First-principles data

F6 Hf1 Hg3 Se2 [P-3m1] by DFT-r2SCAN -> asymmetry parameter η of the Hf EFG tensor 0.00, Vzz(Se) -6.03 ×10²¹ V/m², asymmetry parameter η of the Se EFG tensor 0.00
Br3 Rb1 Sr1 [R-3] by r2SCAN+rVV10 -> asymmetry parameter η of the Br EFG tensor 0.72, magnitude of CQ(Br) 23.9 MHz, highest ν_NQR(Br) 12.9 MHz
Ba3 Ca2 Sr1 [P4/mmm] by DFT-r2SCAN -> asymmetry parameter η of the Ca EFG tensor 0.00